Calculated properties

With r2SCAN+SOC, we obtain for MnFe₃ (space group I4/mmm, tetragonal) a spin magnetisation of 2.70 T.
Calculations on RhPd₆Pt₅ (space group Immm, orthorhombic) with r2SCAN+SOC yield a spin magnetisation of 0.36 T.
With r2SCAN+SOC, we obtain for Sr₆YCr(BO₃)₆ (space group R3̄, rhombohedral) a spin magnetisation of 0.09 T.
Calculations on Ca2Ni7 (space group R-3m) with r2SCAN+SOC yield a spin magnetisation of 0.28 T.
With r2SCAN+SOC, we obtain for Ti₂Mn₂RuIrSi₂ (space group P4̄m2, tetragonal) a spin magnetisation of 0.11 T.
With r2SCAN+SOC, we obtain for Co₂NiRh (space group Pmma, orthorhombic) a spin magnetisation of 1.39 T.
With r2SCAN+SOC, we obtain for D03-ordered Fe₃Co a spin magnetisation of 2.47 T. In the lab, Fe3Co (phase not stated) shows a saturation magnetisation of 2.504 T (298 K).
Calculations on CrFe₂Co (space group P4/mmm, tetragonal) with r2SCAN+SOC yield a spin magnetisation of 0.71 T.
Calculations on Cr₂CoRu (space group Pmmm, orthorhombic) with r2SCAN+SOC yield a spin magnetisation of 0.69 T.
With r2SCAN+SOC, we obtain for LuCrO₄ (space group I4₁22, tetragonal) a spin magnetisation of 0.15 T.
With r2SCAN+SOC, we obtain for VFe3 (space group Fm-3m) a spin magnetisation of 1.32 T.
Calculations on CoPdPt (space group Cmcm, orthorhombic) with r2SCAN+SOC yield a spin magnetisation of 0.79 T.